Compound  Symmetry  System  Method  Remark  Result
wurtzite-derived N₃PZn₂  -  uniaxial strain ∥ [100]: +1.2%  DFT-r2SCAN  -  hole mass (harmonic mean over directions) 0.851 m_e; energy relative to the unstrained cell 1.273 meV/atom; uniaxial stress, positive in tension 3.383 GPa
NNbO₂Pb  P4/mmm  -  DFT-r2SCAN  doubtful: the gap is so narrow that the bands may be inverted  hole mass (harmonic mean over directions) 0.339 m_e
Li5CuO4  C2/m  -  DFT-r2SCAN  doubtful  hole mass (harmonic mean over directions) 3.268 m_e
ordered Mg₀.₂₅Cd₀.₇₅S  R3m  -  DFT-PBEsol  -  hole mass (harmonic mean over directions) 0.377 m_e
Ge₅Si₆Sn  P1  -  DFT (LDA)  doubtful: the gap is so narrow that the bands may be inverted  hole mass (harmonic mean over directions) 0.304 m_e
AsInS₃Se  P1  -  mTASK  -  hole mass (harmonic mean over directions) 1.094 m_e
K4NaLiB2P4  Cm  -  SCAN  -  hole mass (harmonic mean over directions) 1.166 m_e; median energy of the optical transitions 4.589 eV
Ba₂O₆PdZr  Fm3̄m  -  DFT-r2SCAN  doubtful  hole mass (harmonic mean over directions) 2.603 m_e
Al₂Ga₂PSb₃  P1  ordered P1 structure with 42% unlike-atom pairs  TASK  -  hole mass (harmonic mean over directions) 0.202 m_e
CH7F5N6O2S  P-1  at 2 GPa  mBEEF  doubtful  hole mass (harmonic mean over directions) 7.590 m_e
ScIn3S6  R-3  +1% biaxial strain in the (10-10) plane  DFT-r2SCAN  -  hole mass (harmonic mean over directions) 0.888 m_e; energy relative to the unstrained cell 1.627 meV/atom; mean in-plane stress, positive in tension 1.229 GPa
AgAuLi₂S₄Zr  I222  -  DFT-PBEsol  -  hole mass (harmonic mean over directions) 0.740 m_e; shear modulus (Hill average) 17.34 GPa; Young's modulus (Hill average) 44.70 GPa; Poisson's ratio (Hill average) 0.289; longitudinal speed of sound in a polycrystal 3.545 km/s
alpha-La₂O₆W  -  (001)-plane biaxial strain: -0.75%  DFT-r2SCAN  -  hole mass (harmonic mean over directions) 2.639 m_e; energy relative to the unstrained cell 1.144 meV/atom; mean in-plane stress, positive in tension -1.609 GPa
Cl₆SrZn₂  C2/m  -  DFT-PBEsol  doubtful  hole mass (harmonic mean over directions) 1.950 m_e